DFT results

When R3̄m Ca₂Pt₃O₈ (0001) covered by F4̄3m silicon carbide (111)B is calculated with r2SCAN+rVV10, the work per unit area to separate the interface into two free surfaces is 1.91 J/m2, the shortest interatomic distance across the interface is 1.72 Å and the interfacial dipole energy is 3.38 eV.

When cubic Sc₃ZrP₃ [No. 198] is calculated with r²SCAN, the D(E_F) is 0.72 per eV per atom.

When the Sn_In defect in monoclinic AuInS [No. 14] (Δμ at the growth limit of lowest defect ΔH_f) is calculated with r2SCAN with HSE06 band edges, the formation energy (charge +1, Fermi level at VBM) is -0.67 eV and the formation energy (charge 0, Fermi level at VBM) is 0.70 eV.

We ran r²SCAN on ZrCu4Ga [F-43m] and found that its D(E_F) is 0.56 per eV per atom.

When tetragonal CdAs₂ [No. 98] (-3% biaxial strain parallel to (110)) is calculated with r²SCAN (remark: without LO-TO splitting), the top zone-centre optical mode is 263 cm^-1.

When monoclinic La₄Co₂Sn [No. 9] is calculated with r²SCAN, the Sn 5s orbital occupancy per atom is 1.4, the tin 5s band centre (filled states only, Fermi level at zero) is -7.18 eV, the Sn 5p orbital occupancy per atom is 2.9 and the tin 5p band centre (filled states only, Fermi level at zero) is -1.82 eV.

We ran r²SCAN on triclinic K₅V₂O₆(O₂)₃ [No. 1] and found that its K_0 is 24 GPa.

We ran r2SCAN+rVV10 on monoclinic BaCaLa₂Se₄ [No. 10] and found that its volume-normalised absorption cross-section of a small spherical particle in water over 400–700 nm is 9.0 μm²/μm³ and its volume-normalised absorption cross-section of a small spherical particle in water over 700–1350 nm is 28 μm²/μm³.

When the (001) surface of In3GaN4 [Cm] (ending in half a plane of In over N) is calculated with r²SCAN, the workfunction is 4.89 eV.

We ran r²SCAN on V4WAl [Cmmm] and found that its magnetic moment is 0.00 μ_B/atom.

When InOCl [Pmmn] is calculated with r2SCAN+rVV10, the max. phonon frequency is 641 cm^-1, the mean phonon frequency is 259 cm^-1, the Θ_D from the first moment of the phonon DOS is 496 K, the width of the widest forbidden frequency range between phonon bands is 0 cm^-1, the zero-point energy is 48.1 meV atom⁻¹ and the mass-specific isochoric heat capacity at 298 K is 0.385 J g⁻¹ K⁻¹.

When tetragonal ScTi₂In₄ [No. 139] is calculated with r²SCAN, the mean local plus induced spin moment per Ti atom is 0.95 Bohr magnetons.

We ran r2SCANh on orthorhombic NiIrO₄ [No. 65] and found that its calculated lowest direct bandgap is 0.46 eV, its mass per unit volume is 8.54 g/cm^3 and its energy above the lowest-energy combination of other phases is 11 meV atom⁻¹.

We ran r2SCAN with spin–orbit coupling on electrons as charge carriers in monoclinic NaBaBO₃ [No. 12] and found that its thermoelectric power at 300 K and a carrier density of 1e+18 cm⁻³ is -430 uV/K, its thermoelectric power at 300 K and a carrier density of 1e+19 cm⁻³ is -238 uV/K, its thermoelectric power at 300 K and a carrier density of 1e+20 cm⁻³ is -83 uV/K and its thermoelectric power at 300 K and a carrier density of 1e+21 cm⁻³ is -19 uV/K.

When rhombohedral SrMg₃ [No. 166] is calculated with r²SCAN, the formation energy is -0.08 eV atom⁻¹.

We ran r2SCAN+U+rVV10 on NbVCl6 [P-31m] and found that its modulus of rigidity (G) is 9 GPa and its elastic modulus is 24 GPa.

We ran r²SCAN on tetragonal Y₂Pt₃CuGe₄ [No. 115] and found that its Y 4d partial density of states at the Fermi level per eV per Y atom is 0.60, its Pt 5d partial density of states at the Fermi level per eV per Pt atom is 0.28, its Cu 3d partial density of states at the Fermi level per eV per Cu atom is 0.15, its Ge 4s partial density of states at the Fermi level per eV per Ge atom is 0.080 and its Ge 4p partial density of states at the Fermi level per eV per Ge atom is 0.34.

When monoclinic Bi₂Ge₂O₇ [No. 12] is calculated with r²SCAN, the electron effective mass at 19° from the a axis is 0.40 m_e, the electron effective mass along [010] is 0.50 m_e and the electron effective mass m_e* at 19° from the (001) normal is 0.89 m_e.

We ran r²SCAN on rhombohedral BaAgIn₂ [No. 160] and found that its shortest Ag–In distance is 2.79 Å and its shortest Ba–Ag distance is 3.49 Å.

We ran r²SCAN on orthorhombic Ba₅LaIn₆ [No. 71] and found that its unscreened Drude ħω_p is 2.76 eV, its minimum unscreened ħω_p over polarizations is 2.25 eV, its lowest plasmon energy is 9.41 eV, its plasmonic figure of merit −ε′/ε″ at 633 nm is 0.38, its solar absorptance of an opaque sample is 41 % and its luminous transmittance T_lum for a 10 nm thin film is 30 %.

When monoclinic RbCuF₄ [No. 14] is calculated with r²SCAN, the E_hull is 41 meV atom⁻¹, the E_coh is 3.52 eV atom⁻¹ and the mass per unit volume is 4.10 g/cm^3.

When Ca2As3 [P2/c] is calculated with HSE06, the calculated lowest direct bandgap is 0.91 eV and the calculated E_gap with SO coupling is 0.64 eV.

When the neutral Vac_F defect in rhombohedral VSiF₆ [No. 148] (fluorine chemical potential at its upper limit) is calculated with r2SCAN+U, the change in total magnetic moment is 1 Bohr magnetons.

We ran PBE on orthorhombic BeSiN₂ and found that its calculated lowest direct bandgap is 5.30 eV.